Calculations on triclinic Lu2MgCrO6 [#2] with r2SCAN+U yield an electrons per atom (filled shells, O 2p) of 5.0 and a band centre from the valence band top (filled shells, O 2p) of -2.79 eV. With r²SCAN, we obtain for monoclinic NaCa2LaO4 [#10] an electrons per atom (filled shells, La 5d) of 1.3, a band centre from the valence band top (filled shells, La 5d) of -1.95 eV, an electrons per atom (filled shells, La 4f) of 0.3, a band centre from the valence band top (filled shells, La 4f) of -1.04 eV, an electrons per atom (filled shells, O 2p) of 5.2 and a band centre from the valence band top (filled shells, O 2p) of -1.29 eV. With r²SCAN, we obtain for orthorhombic PdAl7 [#63] an electrons per atom (filled shells, Pd 4d) of 9.3, a band centre from the Fermi level (filled shells, Pd 4d) of -4.55 eV, an electrons per atom (filled shells, Al 3p) of 2.1 and a band centre from the Fermi level (filled shells, Al 3p) of -4.62 eV. Calculations on YZr2Ru [Immm] with r²SCAN yield an electrons per atom (filled shells, Y 4d) of 2.1, a band centre from the Fermi level (filled shells, Y 4d) of -1.83 eV, an electrons per atom (filled shells, Zr 4d) of 3.0, a band centre from the Fermi level (filled shells, Zr 4d) of -1.74 eV, an electrons per atom (filled shells, Ru 4d) of 7.4 and a band centre from the Fermi level (filled shells, Ru 4d) of -2.45 eV. With r²SCAN, we obtain for orthorhombic Sc3Zr2Al [#65] an electrons per atom (filled shells, Sc 3d) of 1.8, a band centre from the Fermi level (filled shells, Sc 3d) of -1.13 eV, an electrons per atom (filled shells, Zr 4d) of 3.2, a band centre from the Fermi level (filled shells, Zr 4d) of -1.14 eV, an electrons per atom (filled shells, Al 3p) of 2.7 and a band centre from the Fermi level (filled shells, Al 3p) of -1.92 eV. Calculations on tetragonal Mg2Pd9Sn [#107] with r²SCAN yield an electrons per atom (filled shells, Pd 4d) of 9.4, a band centre from the Fermi level (filled shells, Pd 4d) of -2.57 eV, an electrons per atom (filled shells, Sn 5s) of 1.4, a band centre from the Fermi level (filled shells, Sn 5s) of -7.79 eV, an electrons per atom (filled shells, Sn 5p) of 2.4 and a band centre from the Fermi level (filled shells, Sn 5p) of -4.24 eV. Calculations on tetragonal URhGa5 [#123] with r²SCAN yield an electrons per atom (filled shells, U 6d) of 3.2, a band centre from the Fermi level (filled shells, U 6d) of -3.33 eV, an electrons per atom (filled shells, U 5f) of 2.9, a band centre from the Fermi level (filled shells, U 5f) of -0.86 eV, an electrons per atom (filled shells, Rh 4d) of 8.3 and a band centre from the Fermi level (filled shells, Rh 4d) of -3.14 eV. With r²SCAN, we obtain for orthorhombic Y2Mn3Ge4 [#64] an electrons per atom (filled shells, Y 4d) of 2.2, a band centre from the Fermi level (filled shells, Y 4d) of -2.72 eV, an electrons per atom (filled shells, Mn 3d) of 5.6, a band centre from the Fermi level (filled shells, Mn 3d) of -3.02 eV, an electrons per atom (filled shells, Ge 4s) of 1.5 and a band centre from the Fermi level (filled shells, Ge 4s) of -8.86 eV. Calculations on monoclinic Rb2InPuCl6 [#14] with r2SCAN+U yield an electrons per atom (filled shells, Rb 4p) of 6.0, a band centre from the valence band top (filled shells, Rb 4p) of -10.20 eV, an electrons per atom (filled shells, In 5s) of 1.9, a band centre from the valence band top (filled shells, In 5s) of -2.22 eV, an electrons per atom (filled shells, In 5p) of 0.7 and an electrons per atom (filled shells, Pu 6d) of 1.8. Calculations on tetragonal Ba2Ca2BiAsO [#107] with r2SCAN+rVV10 yield an electrons per atom (filled shells, As 4s) of 1.8, a band centre from the valence band top (filled shells, As 4s) of -9.36 eV, an electrons per atom (filled shells, As 4p) of 4.9, a band centre from the valence band top (filled shells, As 4p) of -1.34 eV, an electrons per atom (filled shells, O 2p) of 5.4 and a band centre from the valence band top (filled shells, O 2p) of -3.37 eV. Calculations on tetragonal MnTh2N4 [#139] with r²SCAN yield an electrons per atom (filled shells, N 2p) of 4.0 and a band centre from the valence band top (filled shells, N 2p) of -2.95 eV. Calculations on orthorhombic molybdenum dioxydifluoride (MoO2F2) [#63] with r2SCAN+rVV10 yield an electrons per atom (filled shells, Mo 4d) of 3.2, a band centre from the valence band top (filled shells, Mo 4d) of -4.31 eV, an electrons per atom (filled shells, O 2p) of 4.6, a band centre from the valence band top (filled shells, O 2p) of -2.38 eV, an electrons per atom (filled shells, F 2p) of 5.4 and a band centre from the valence band top (filled shells, F 2p) of -3.00 eV. Calculations on Sc3CrPd12 [P4/mmm] with r²SCAN yield an electrons per atom (filled shells, Sc 3d) of 1.7, a band centre from the Fermi level (filled shells, Sc 3d) of -2.67 eV, an electrons per atom (filled shells, Cr 3d) of 4.8, a band centre from the Fermi level (filled shells, Cr 3d) of -1.77 eV, an electrons per atom (filled shells, Pd 4d) of 9.3 and a band centre from the Fermi level (filled shells, Pd 4d) of -2.77 eV. With r²SCAN, we obtain for thortveitite-type Sc2Ge2O7 [C2/m] an electrons per atom (filled shells, Sc 3d) of 1.1, a band centre from the valence band top (filled shells, Sc 3d) of -2.36 eV, an electrons per atom (filled shells, Ge 4s) of 0.5, a band centre from the valence band top (filled shells, Ge 4s) of -6.81 eV, an electrons per atom (filled shells, Ge 4p) of 0.9 and a band centre from the valence band top (filled shells, Ge 4p) of -3.75 eV. With r²SCAN, we obtain for La2Pd3AuSi4 [P-4m2] an electrons per atom (filled shells, La 5d) of 2.3, a band centre from the Fermi level (filled shells, La 5d) of -2.63 eV, an electrons per atom (filled shells, La 4f) of 0.2, a band centre from the Fermi level (filled shells, La 4f) of -2.08 eV, an electrons per atom (filled shells, Pd 4d) of 9.2 and a band centre from the Fermi level (filled shells, Pd 4d) of -3.99 eV. With r²SCAN, we obtain for tetragonal Ba5AgIn4 [#123] an electrons per atom (filled shells, Ba 5p) of 6.0, a band centre from the Fermi level (filled shells, Ba 5p) of -14.12 eV, an electrons per atom (filled shells, Ag 4d) of 9.9, a band centre from the Fermi level (filled shells, Ag 4d) of -4.70 eV, an electrons per atom (filled shells, In 5s) of 1.7 and a band centre from the Fermi level (filled shells, In 5s) of -5.01 eV.